sudburyite (palladium antimonide), (10-11) surface, terminated by a half layer of Pd over Sb
functional: DFT (r2SCAN)
surface formation energy: 0.78 J/m²

triclinic C16H13ClO2S (P-1), N_O center, site 2i at 0.16 0.33 0.49, in equilibrium with the phases into which the crystal would decompose
functional: r²SCAN+rVV10 with HSE06 band edges
remark: further charges may be stable
formation energy (charge 0, Fermi level at VBM): 1.78 eV
formation energy (charge -1, Fermi level at VBM): 3.28 eV

tetragonal La5RhTe4 (I4/mmm)
functional: r²SCAN+rVV10
lightness (L*): 55
color coordinate a*: 5
colour coordinate b*: -7
metric chroma C*ab: 8

LuCrPoO6 (P-31c)
functional: DFT (r2SCAN)
formation energy: -2.10 eV atom⁻¹

pyrochlore KOs2O6
functional: DFT (r2SCAN)
remark: The state that began with all its spins parallel has lost its moments, and lies 57 meV per spin above this order in r2SCAN, which is far less than parallel spins do in the model. So its spins don't follow the model, and none of these values can be relied on
Weiss constant θ: -865 K

tetragonal ordered Ba0.5Ca0.5 (P4/nmm), (100) surface, 7.0 Å film
functional: PET-OMat-S (machine-learned potential)
surface formation energy: 0.32 J/m²

CaCrO3 (P-1)
functional: hybrid DFT (HSE06)
calculated band gap: 2.07 eV

orthorhombic ordered AlP0.5As0.5 (Pmc21), +0.5% uniaxial strain along [100]
functional: DFT-PBEsol
V/N: 21.7 Å3/atom

triclinic C7H9LiO9S (P-1)
functional: r²SCAN + spin-orbit coupling
valence-band spin-splitting energy: 0.00 meV
α (VB spin splitting): 0.00 eV Å
conduction-electron spin splitting: 0.00 meV
k-linear conduction-band spin-splitting coefficient: 0.00 eV Å

orthorhombic RuSi2 (Cmce)
functional: HSE06 + spin-orbit coupling
intrinsic a-axis conductivity per unit relaxation time (σa/τ) at T = 600 K: 7e-05 ×10¹⁸ per Ω m s
intrinsic a-axis conductivity per unit relaxation time (σa/τ) at T = 900 K: 0.0058 ×10¹⁸ per Ω m s
undoped electrical conductivity over relaxation time along the b axis at 600 K: 6.1e-05 ×10¹⁸ per Ω m s
undoped electrical conductivity over relaxation time along the b axis at 900 K: 0.0057 ×10¹⁸ per Ω m s
σc/τ (undoped, 600 K): 5.4e-05 ×10¹⁸ per Ω m s
σc/τ (undoped, 900 K): 0.0048 ×10¹⁸ per Ω m s

orthorhombic Nb3IrN (Cmcm)
functional: DFT (r2SCAN)
V/N: 14.7 Å3/atom

AlScN2 (C2/m), -1.5% biaxial strain in the (100) plane
functional: DFT (r2SCAN)
V/N: 9.7 Å3/atom

tetragonal Na2CdTiO4 (I-4)
functional: HSE06+BSE
Eb (lowest direct exciton): 0.743 eV
lowest dipole-allowed exciton energy: 4.126 eV
refractive index n at 589 nm with electron-hole interaction: 1.942

rhombohedral CsYIn2Br6 (R3)
functional: DFT (r2SCAN)
V/N: 41.3 Å3/atom

orthorhombic SrFe2OS2 (Pmmn)
functional: r²SCAN shifted to the HSE06 gap
calculated onset energy in excess of the band gap Eg: 0.02 eV
optical absorption edge at 10 μm⁻¹ (direct transitions only): 2.53 eV
α_dir(589 nm): 0.00 per μm
η_max of an ideal 0.5 μm thick solar cell (direct transitions only): 12.0 %

monoclinic AgGa9Al2 (C2/m)
functional: DFT (r2SCAN)
electric field gradient Vzz at Ag: -5.86 ×10²¹ V/m²
Ag quadrupolar asymmetry parameter ηQ: 0.13
electric field gradient Vzz at Al: -2.49 ×10²¹ V/m²
Al quadrupolar asymmetry parameter ηQ: 0.18
magnitude of e²qQ/h at the Al site: 8.82 MHz
highest NQR transition frequency for Al: 2.63 MHz